- Nb3Ta3C2B4 in P-3m1, #164: MACE-MPA-0 (machine-learned potential) volume of the unit cell (12 atoms) 143.0 Å³
- Cd2Hg2Zn4SeS7 in Pm: Stillinger-Weber (force field) volume of the unit cell 362.7 Å³, number of formula units Z 1, volume per atom 22.67 Å³
- GaRhLa in C2/m, #12: DFT-PBEsol volume of the unit cell (12 atoms) 247.9 Å³
- InP: PET-MAD-S 1.6 (machine-learned potential) volume of the unit cell (8 atoms) 205.8 Å³